Computed values

1. NaCl-type MgTe: r²SCAN ρ 4.79 g/cc, energy relative to competing phases 72 meV per atom, atomization energy per atom 2.98 eV per atom [lab value: MgTe (phase not stated): density 3.86 g/cm³ (hexagonal), cohesive energy 2.86 eV per atom (heats of formation)]